First-principles data

## Pr$_2$Cd$_3$Sb$_4$ (#7)
a learned potential, harmonic, at constant volume, without any electrons' part, on a structure that the potential relaxed and DFT didn't results
harmonic phonon heat capacity at 298 K calculated with a machine-learned potential: 218.7 J/(mol K)

## bcc K
r2SCAN results
molar heat capacity at constant volume at 50 K: 20.6 J/(mol K)
molar heat capacity at constant volume at 100 K: 23.7 J/(mol K)
molar heat capacity at constant volume at 200 K: 24.6 J/(mol K)
molar heat capacity at constant volume at 298 K: 24.8 J/(mol K)
molar heat capacity at constant volume at 600 K: 24.9 J/(mol K)
molar heat capacity at constant volume at 1000 K: 24.9 J/(mol K)
measured: heat capacity 29.3 J/(mol K) (298 K)